First-principles data

| Compound | Symmetry | Method | Result |
|---|---|---|---|
| AuGd$_3$Mg$_3$Tl$_2$ | P$\bar{6}$2m, #189 | r2SCAN meta-GGA | Fermi-level DOS projected onto Gd 5d orbitals (per eV per Gd atom) 0.68; Fermi-level DOS projected onto Gd 4f orbitals (per eV per Gd atom) 0.029; Fermi-level DOS projected onto Au 5d orbitals (per eV per Au atom) 0.027; Fermi-level DOS projected onto Tl 6s orbitals (per eV per Tl atom) 0.009; Fermi-level DOS projected onto Tl 6p orbitals (per eV per Tl atom) 0.43 |
| CaMg$_5$Pd$_6$ | P2/m, #10 | r2SCAN meta-GGA | Fermi-level DOS projected onto Ca 3d orbitals (per eV per Ca atom) 0.26; Fermi-level DOS projected onto Pd 4d orbitals (per eV per Pd atom) 0.16 |
| Ag$_2$GdMg | Fm$\bar{3}$m, #225 | r2SCAN meta-GGA | Fermi-level DOS projected onto Gd 5d orbitals (per eV per Gd atom) 1.59; Fermi-level DOS projected onto Gd 4f orbitals (per eV per Gd atom) 0.040; Fermi-level DOS projected onto Ag 4d orbitals (per eV per Ag atom) 0.061 |
| BiLaRh$_2$ | R$\bar{3}$m, #166 | r2SCAN meta-GGA | Fermi-level DOS projected onto La 5d orbitals (per eV per La atom) 0.43; Fermi-level DOS projected onto La 4f orbitals (per eV per La atom) 0.076; Fermi-level DOS projected onto Rh 4d orbitals (per eV per Rh atom) 0.68; Fermi-level DOS projected onto Bi 6s orbitals (per eV per Bi atom) 0.016; Fermi-level DOS projected onto Bi 6p orbitals (per eV per Bi atom) 0.52 |
| AgAuBaSb$_2$ | P4/nmm, #129 | r2SCAN+rVV10 | Fermi-level DOS projected onto Ba 5d orbitals (per eV per Ba atom) 0.22; Fermi-level DOS projected onto Ag 4d orbitals (per eV per Ag atom) 0.094; Fermi-level DOS projected onto Au 5d orbitals (per eV per Au atom) 0.16; Fermi-level DOS projected onto Sb 5s orbitals (per eV per Sb atom) 0.033; Fermi-level DOS projected onto Sb 5p orbitals (per eV per Sb atom) 0.57 |
| MgAg2Ga2 | I4/mmm | r2SCAN meta-GGA | Fermi-level DOS projected onto Ag 4d orbitals (per eV per Ag atom) 0.059; Fermi-level DOS projected onto Ga 4s orbitals (per eV per Ga atom) 0.077; Fermi-level DOS projected onto Ga 4p orbitals (per eV per Ga atom) 0.46 |
| Al$_2$MgPd$_8$ | Immm, #71 | r2SCAN meta-GGA | Fermi-level DOS projected onto Pd 4d orbitals (per eV per Pd atom) 0.24; Fermi-level DOS projected onto Al 3p orbitals (per eV per Al atom) 0.30 |
| Ge$_3$La$_2$Pt$_4$Ta | P$\bar{4}$m2, #115 | r2SCAN meta-GGA | Fermi-level DOS projected onto La 5d orbitals (per eV per La atom) 0.82; Fermi-level DOS projected onto La 4f orbitals (per eV per La atom) 0.13; Fermi-level DOS projected onto Ta 5d orbitals (per eV per Ta atom) 1.03; Fermi-level DOS projected onto Pt 5d orbitals (per eV per Pt atom) 0.39; Fermi-level DOS projected onto Ge 4s orbitals (per eV per Ge atom) 0.059; Fermi-level DOS projected onto Ge 4p orbitals (per eV per Ge atom) 0.48 |